crystal; space group; theory; remark; result
La2Cd3Ga2; C2/m, No. 12; PBEsol; -; "cell volume V 331.6 Å³; number of atoms in the cell 14"
marcasite-type RuP2; Pnnm; PBE; -; "cell volume V (Z = 2) 88.19 Å³; volume per atom 14.70 Å³"
zinc-blende beryllium selenide; F-43m, No. 216; revPBE+D3; -; cell volume V (Z = 4) 130.6 Å³
CaAg2Te2; P-3m1, No. 164; r2SCAN; -; cell volume V (Z = 1) 138.1 Å³
Sn2Se3Te; P3m1; PBE+D3(BJ); -; "cell volume V 309.2 Å³; number of formula units Z 2"
Ag8Mg3Ga4IrF28; Pm, No. 6; HSEsol; -; "cell volume V 570.2 Å³; number of atoms in the cell 44"
Nb3Te5Se; Cm, No. 8; rVV10; -; "cell volume V 492.1 Å³; number of atoms in the cell 18"
BeCd2ZnSe4; Pm; PET-OMAD-S (machine-learned potential); -; cell volume V (8 atoms) 189.0 Å³
BaMoF5; P2_12_12_1, No. 19; r²SCAN+U; -; cell volume V (28 atoms) 415.0 Å³
LiMn3O4; Cmmm, No. 65; r2SCAN; -; cell volume V (Z = 2) 159.2 Å³
antimony(V) sulfide; P2_1, No. 4; r²SCAN+rVV10; -; cell volume V (Z = 2) 379.8 Å³
Cs4In5TaSe12; I-42m, No. 121; HSE06; -; "cell volume V 1658 Å³; number of formula units Z 2"
Cd2ZnS2Se; P3m1, No. 156; PET-OMAD-S (machine-learned potential); -; "cell volume V 143.3 Å³; number of formula units Z 1"
Cd5SSe3Te; Imm2, No. 44; SG4; -; "cell volume V 572.9 Å³; number of formula units Z 2"
Co2Ni; Pnma, No. 62; r2SCAN; -; cell volume V (Z = 4) 127.8 Å³
AuPd3; I4/mmm; MACE-MPA-0 (machine-learned potential); -; "cell volume V (Z = 2) 129.3 Å³; volume per atom 16.17 Å³"
WNb3Se2Te6; P3m1; rVV10; -; cell volume V (Z = 1) 317.7 Å³
Rb2HgF6; Fm-3m, No. 225; PET-MAD-S 1.6 (machine-learned potential); -; "cell volume V (36 atoms) 650.2 Å³; volume per atom 18.06 Å³"
Mg2ZnNiO4; Cmmm, No. 65; r²SCANh; not the ground state; "cell volume V 148.3 Å³; number of formula units Z 2"
HfSn3O8; Pmmm; PBEsol; -; cell volume V (12 atoms) 130.9 Å³
LiMgCl2Br; P2_1/m, No. 11; r²SCAN+D3(BJ); -; "cell volume V 216.8 Å³; number of atoms in the cell 10"
Ga2NP; P-3m1, No. 164; vdW-DF-cx; -; "cell volume V 52.10 Å³; number of atoms in the cell 4"
MnCr2O4; Fd-3m; r2SCAN; -; "cell volume V 595.3 Å³; number of formula units Z 8"
TaRuSi; Cmcm, No. 63; r2SCAN; -; "cell volume V 176.7 Å³; number of atoms in the cell 12; volume per atom 14.73 Å³"
W; Im-3m; PBEsol; -; cell volume V (2 atoms) 31.35 Å³
Nb6Mo3O18(SeO3)4(SeO4)2; C2, No. 5; HSE06+D3; -; "cell volume V (Z = 2) 1488 Å³; volume per atom 14.04 Å³"
orthorhombic platinum silicide; Pnma, No. 62; mBEEF; -; cell volume V (8 atoms) 116.8 Å³
La2PtCuP2; P-6m2, No. 187; PBEsol; -; "cell volume V 121.1 Å³; number of atoms in the cell 6"
Hf2ZrSSe5; Cm, No. 8; r²SCAN+D3(BJ); -; "cell volume V 448.3 Å³; number of atoms in the cell 18; volume per atom 24.91 Å³"
CaHPO4; P21; PBEsol; -; "cell volume V 158.5 Å³; number of formula units Z 2"
CaHg2SnO5; P3m1, No. 156; r²SCAN+D3(BJ); -; "cell volume V 118.5 Å³; number of formula units Z 1"
ScZrCu4Ga2; P-6m2, No. 187; PBEsol; -; "cell volume V 118.8 Å³; number of formula units Z 1"